## Ca4O3(OH)2 (P-3m1, no. 164)
r2SCAN+rVV10 results
layer strain when freed: 0.0 %
layer spacing in the crystal: 13.08 Å
shortest contact between layers: 2.05 Å

## ZrZn2Sn (P4/mmm, no. 123)
r²SCAN results
electrons per atom (filled shells, Zr 4d): 3.8
band centre from the Fermi level (filled shells, Zr 4d): -2.38 eV
electrons per atom (filled shells, Zn 3d): 10
band centre from the Fermi level (filled shells, Zn 3d): -7.79 eV
electrons per atom (filled shells, Sn 5s): 1.5
band centre from the Fermi level (filled shells, Sn 5s): -8.48 eV